{"compound": "AlNbNi₂", "space_group": "P6₃/mmc", "method": "OFR2", "unit cell volume [Å³]": 106.2, "number of atoms in the cell": 8, "volume per atom [Å³]": 13.27}
{"compound": "Cd₃MnO₄", "space_group": "Pm3̄m", "method": "GGA-PBEsol", "volume of the conventional unit cell (Z = 1) [Å³]": 100.1}